Calculated properties

cubic ordered LiBr0.25Cl0.75 (space group #221) by LAK -> computed VBM–CBM gap 7.3 eV
tetragonal CsAuI3 perovskite by HSE06 hybrid DFT -> computed VBM–CBM gap 0.8 eV [lab value: band gap = 1.31 eV]
CaIr3Si2 (space group Imma) by r2SCAN meta-GGA -> calculated density 11.59 g/cm3, atomisation energy per atom 6.35 eV atom⁻¹, total DOS at the Fermi energy 0.30 per eV per atom
triclinic KAgC2O5 (space group #1) by r2SCAN meta-GGA -> magnetic moment 0.0 μ_B/atom
hexagonal Ni3In2Pb (space group #191) by r2SCAN meta-GGA -> V/N 17 Å³ per atom
hexagonal LaNiAl (space group #189) by r2SCAN meta-GGA -> calculated density 6.20 g/cm3, decomposition energy ΔE_d (compound minus competing phases) 39 meV/atom, atomisation energy per atom 4.55 eV atom⁻¹, total DOS at the Fermi energy 0.78 per eV per atom
monoclinic Li2PtP2 (space group #14) by r²SCAN+rVV10 -> calculated density 5.99 g/cm3, decomposition energy ΔE_d (compound minus competing phases) -44 meV/atom, atomisation energy per atom 4.13 eV atom⁻¹, total DOS at the Fermi energy 0.02 per eV per atom
orthorhombic Ca3Au2Zn4Ga5 (space group #71) by a learned potential, Reuss's bound at 300 K, on a structure that the potential relaxed and DFT didn't -> Reuss bulk modulus at 300 K from a machine-learning interatomic potential 56 GPa
cubic Lu4C3 (space group #220) by HSE06 hybrid DFT -> computed VBM–CBM gap 1.2 eV
trigonal Sc2AlN3 (space group #164), (10-10) biaxial strain, ε_∥ = +3%, ε_⊥ = 0 by DFT (PBEsol) -> total energy per atom referenced to zero strain 29.50 meV/atom, average in-plane stress (tensile positive) 14.65 GPa
tetragonal Ca2LaAg2 (space group #127) by r2SCAN meta-GGA -> V/N 29 Å³ per atom
monoclinic SrAg2MnV2O8 (space group #15) by r²SCAN+U fit to orders, mean field -> T_C^MFA (total-energy mapping) 8 K
PbZnS2 (space group P-4m2) by SCAN (remark: doubtful: it includes the strain energy of another functional's geometry) -> ΔE_f -0.6 eV atom⁻¹
CdAs2O6 (space group P-31m) by DFT (PBEsol) -> lowest optical-branch frequency at the BZ center (negative for an imaginary mode) 133.5 cm^-1, orientation-averaged phonon thermal conductivity at 300 K 10.51 W/m·K, κ_L (⊥ c, 300 K) 12.95 W/m·K
monoclinic Sn2CO6 (space group #5) by DFT (PBEsol) -> lowest optical-branch frequency at the BZ center (negative for an imaginary mode) 75.09 cm^-1
monoclinic H6Si2O (space group #4) by r²SCAN+D4 -> magnetic moment 0.0 μ_B/atom
monoclinic PdTeBr (space group #12) by r²SCAN+rVV10 -> calculated density 5.95 g/cm3, atomisation energy per atom 3.16 eV atom⁻¹
fcc Ti, (111) plane strained biaxially by +1.6% by DFT-LDA -> ρ_0λ within the basal plane 5.207 10⁻¹⁶ Ω m², ρλ along the c-axis 5.668 10⁻¹⁶ Ω m²
BaTl4As2 (space group Cmmm) by r²SCAN+rVV10 -> magnetic moment 0.0 μ_B/atom
zinc blende CdS (space group #216), (001) plane strained biaxially by +4.5% by DFT (PBE) -> total energy per atom referenced to zero strain 14.30 meV/atom, average in-plane stress (tensile positive) 1.937 GPa
tetragonal BaLaAl2O6 (space group #123) by r2SCAN meta-GGA -> harmonic ρc_v(298 K) from r2SCAN 2.87 MJ/(m³·K)
Lu2ZrSb2 (space group P4/nmm) by r²SCAN+rVV10 -> calculated density 8.88 g/cm3, decomposition energy ΔE_d (compound minus competing phases) 5 meV/atom, atomisation energy per atom 5.16 eV atom⁻¹, total DOS at the Fermi energy 0.50 per eV per atom
RbBiTeS (space group R3m) by vdW-DF3-opt2 -> magnetic moment 0.0 μ_B/atom
cubic Li (space group #229), (111) plane strained biaxially by -2.25% by DFT (PBEsol) (remark: doubtful: differences from other cells or methods may come from unequal k-meshes, smearings or other settings) -> intrinsic resistivity at 300 K 12 uOhm cm [lab value: unstrained Li (Im-3m): resistivity = 8.55 μΩ cm (273 K, conductivity)]